Computed values

AuVTe4 (P2/m) was studied in r²SCAN+rVV10, where its average Bader volume per Au atom equals 23.7 Å3, its average Bader volume per V atom equals 12.3 Å3 and its average Bader volume per Te atom equals 32.7 Å3.
The (101) surface plane of triclinic ZnPSe₂S (P1̄) was studied in r2SCAN, where its γ_surf equals 0.11 J/m².